{"compound": "cesium titanium bismuth hydride (CsTi2Bi2H)", "space_group": "P4/mmm", "method": "r²SCAN+rVV10", "ρ [g/cm^3]": 7.00, "energy above the lowest-energy combination of other phases [meV atom⁻¹]": 14, "cohesive energy (E_coh) [eV atom⁻¹]": 3.44, "Fermi-level density of states [per eV per atom]": 0.45}
{"compound": "Hg3GeF6", "space_group": "P2/m", "method": "rev-vdW-DF2", "ρ [g/cm^3]": 7.06, "energy above the lowest-energy combination of other phases [meV atom⁻¹]": 29}